First-principles data

We ran DFT (PBEsol) on ScSiY (001) [I4/mmm] (7.6 Å thick layer) and found that its density of states within about 0.2 eV of the Fermi energy is 1.499 states/eV per atom. We ran DFT (r2SCAN) on CaSn4Zn [Immm] and found that its density of states within about 0.2 eV of the Fermi energy is 0.406 states/eV per atom. We ran PBEsol+SOC on Fe3Ni [Immm] (under 8 GPa) and found that its density of states within about 0.2 eV of the Fermi energy is 1.195 states/eV per atom, its maximum local spin moment is 2.456 μ_B and its magnitude of the largest atomic orbital magnetic moment is 0.053 μ_B. When NiCu3O6 [Cmmm] is calculated with PBEsol+SOC, the density of states within about 0.2 eV of the Fermi energy is 0.770 states/eV per atom, the maximum local spin moment is 0.582 μ_B and the magnitude of the largest atomic orbital magnetic moment is 0.080 μ_B. We ran DFT (PBEsol) on AgNi3Sn3 [Cm] and found that its density of states within about 0.2 eV of the Fermi energy is 0.512 states/eV per atom, its GH is 39.48 GPa, its E_VRH is 106.4 GPa, its Poisson's ratio (Voigt–Reuss–Hill average) is 0.347, its polycrystalline longitudinal elastic wave velocity vl is 4.327 km/s and its polycrystalline transverse sound velocity is 2.092 km/s. We ran vdW-DF3-opt2 on the (0001) surface of MoPt3Pd3 [P63/m] (6.7 Å film) and found that its density of states within about 0.2 eV of the Fermi energy is 0.840 states/eV per atom. We ran DFT (r2SCAN) on Pt5Pd2Zn [I4/mmm] (+2.4% biaxial strain in the (100) plane, other dimensions held) and found that its density of states within about 0.2 eV of the Fermi energy is 1.002 states/eV per atom and its average of the two in-plane principal stresses (tension taken as positive) is 10.09 GPa. We ran mBEEF on ordered Zr2Si0.5Sn0.5 [I422] and found that its density of states within about 0.2 eV of the Fermi energy is 0.462 states/eV per atom.